Simulation summary

C2KO2 (space group C2/m, monoclinic) by DFT-PBEsol → volume of the conventional unit cell (Z = 4) 325.0 Å³, volume per atom 16.25 Å³
AlInZr2 (space group P4/mmm, tetragonal) by DFT-HSE06 → volume of the conventional unit cell 81.90 Å³, number of formula units Z 1
AlTi (space group P-6m2, hexagonal) by PET-OMat-S (machine-learned potential) → volume of the conventional unit cell (2 atoms) 33.24 Å³, volume per atom 16.62 Å³
BaPt2Zn2 (space group I4/mmm, tetragonal) by DFT-r2SCAN → volume of the conventional unit cell (10 atoms) 208.9 Å³
GeLu2MgO6 (space group R-3, rhombohedral) by DFT-r2SCAN → volume of the conventional unit cell (hexagonal axes) 325.4 Å³, number of atoms in the cell 30
face-centered cubic Rh by DFT-PBE → volume of the conventional unit cell (4 atoms) 56.17 Å³, volume per atom 14.04 Å³
Ge2STe (space group Cm) by DFT-r2SCAN (remark: doubtful: it relaxed to a cell whose proportions differ from the given one's by over 8%) → volume of the conventional unit cell (8 atoms) 200.4 Å³
HfO8Sn3 (space group I-42m, tetragonal) by SevenNet-l3i5 (machine-learned potential) → volume of the conventional unit cell 283.4 Å³, number of atoms in the cell 24
IrLa2O4 (space group I4/mmm, tetragonal) by DFT-r2SCAN → volume of the conventional unit cell 208.9 Å³, number of formula units Z 2
AgCa (space group Cmcm, orthorhombic) by DFT-r2SCAN → volume of the conventional unit cell (Z = 4) 214.4 Å³, volume per atom 26.80 Å³
ZrTeO5 (space group C2/c) by DFT-r2SCAN → volume of the conventional unit cell 352.8 Å³, number of formula units Z 4
IrNi3Sb8 (space group P2/m, monoclinic) by DFT-r2SCAN → volume of the conventional unit cell (12 atoms) 259.0 Å³
GeSi6Sn (space group R3m, rhombohedral) by AM05 → volume of the conventional unit cell (hexagonal axes) 533.8 Å³, number of formula units Z 3
BaGe2NiRu (space group I-4m2, tetragonal) by SevenNet-0 (machine-learned potential) (remark: doubtful: it relaxed to a cell whose proportions differ from the given one's by over 8%) → volume of the conventional unit cell (10 atoms) 212.0 Å³, volume per atom 21.20 Å³
BrOTi (space group Pmmn, orthorhombic) by rVV10 → volume of the conventional unit cell (6 atoms) 109.7 Å³
CSi (space group I2_12_12_1, orthorhombic) by PET-OMAD-S (machine-learned potential) → volume of the conventional unit cell 174.6 Å³, number of formula units Z 8
Li2YLuS4 (space group I-4m2) by r2SCAN-L → volume of the conventional unit cell (Z = 2) 315.5 Å³
IrLi3Pd2 (space group P-6m2, hexagonal) by DFT-PBEsol → volume of the conventional unit cell (6 atoms) 79.68 Å³, volume per atom 13.28 Å³
Sc2MgHf6 (space group C2/m) by DFT-r2SCAN → volume of the conventional unit cell (Z = 4) 811.8 Å³, volume per atom 22.55 Å³
PtRhRuV (space group Pmmm, orthorhombic) by DFT-PBEsol → volume of the conventional unit cell (Z = 1) 54.19 Å³, volume per atom 13.55 Å³
AlB2-type B2Ho by DFT-r2SCAN → volume of the conventional unit cell (Z = 1) 35.64 Å³, volume per atom 11.88 Å³
ScZrIr2 (space group P4/mmm) by OFR2 → volume of the conventional unit cell 67.95 Å³, number of atoms in the cell 4, volume per atom 16.99 Å³
HfZr2Pd3 (space group P4mm) by DFT-r2SCAN → volume of the conventional unit cell (Z = 1) 110.8 Å³
Co5FeTi6 (space group Immm, orthorhombic) by MACE-MPA-0 (machine-learned potential) → volume of the conventional unit cell (Z = 2) 317.4 Å³, volume per atom 13.23 Å³